First-principles data

triclinic BiMg$_{8}$RhSn$_{14}$O$_{40}$ (space group #1) by HSE06 => unit cell volume (Z = 1) 828.2 Å³, volume per atom 12.94 Å³